| Compound | Space group | System | Theory | Remark | Surface energy γ [J/m^2] |
|---|---|---|---|---|---|
| Ta2CoAl3(10-10) surface | P63/mmc | 13.2 Å slab | SG4 | doubtful: it includes the strain energy of another functional's geometry | 2.4 |
| TiW2O6(1 0 0) surface | P21/c | - | r²SCAN | - | 1.6 |
| Zr3O | R-3c | (11-20) surface | r²SCAN | - | 1.9 |
| Sc3MoN4 | P2/c | (121) surface | r²SCAN | - | 1.5 |
| Ti3NbO6(0001) surface | R3 | - | r²SCAN | - | 1.4 |
| LiAgTe6 | P1 | (010) surface | r2SCAN+rVV10 | - | 0.4 |
| Zr3CuAl3Si2(10-10) surface | P-62m | 17.4 Å slab | GGA-PBEsol | - | 2.0 |
| Nb15Al3Sn2(1 1 0) surface | P2/m | - | r²SCAN | - | 2.2 |
| antimonselite (Sb2Se3) | - | (0 0 1)-oriented surface, terminated by Se over Sb | r2SCAN+rVV10 | - | 0.2 |
| Ba3Si(BF4)4F6(1 -1 0) surface | P1 | - | r²SCAN | - | 0.2 |
| HfCuSiAs | P4/nmm | (112) surface | r²SCAN | - | 1.4 |
| Cu2Al2TeSe3(1 0 1) surface | C2 | - | r²SCAN | - | 0.5 |
| Zr2TaSi2(2 2 1) surface | P4/mbm | - | r²SCAN | - | 2.4 |
| Cs2CrH4F10(1 0 -1) surface | P21/c | terminated by F over F and H | r2SCAN+U | - | 0.2 |
| SrHg3Ti4O12 | R-3 | (10-10) surface | r²SCAN | may be polar | 1.3 |
| NbV5Au2 | P-4m2 | (100) surface | r²SCAN | - | 2.3 |